EuLa2Ga3 (P4/mmm, tetragonal) by DFT-PBEsol => unit cell volume 151.1 Å³, number of atoms in the cell 6
MnSiGe (Fmm2, orthorhombic) by DFT-PBEsol => unit cell volume 149.3 Å³, number of formula units Z 4, volume per atom 12.44 Å³
HfTa2C3 (P-3m1, trigonal) by AM05 => unit cell volume 67.65 Å³, number of atoms in the cell 6
MgCdCo2Te4 (I-4m2) by DFT-PBEsol => unit cell volume 350.3 Å³, number of atoms in the cell 16
LiC (P-6m2, hexagonal) by PET-OMat-S (machine-learned potential) => unit cell volume 16.51 Å³, number of atoms in the cell 2
KLaTi2O6 (P4/mmm, tetragonal) by DFT-PBE => unit cell volume 121.8 Å³, number of atoms in the cell 10
AcRu2B2 (Fddd, orthorhombic) by DFT-PBE => unit cell volume 633.2 Å³, number of atoms in the cell 40, volume per atom 15.83 Å³
CsCl-type SrTe (Pm-3m, cubic) by DFT-PBEsol => unit cell volume 65.03 Å³, number of atoms in the cell 2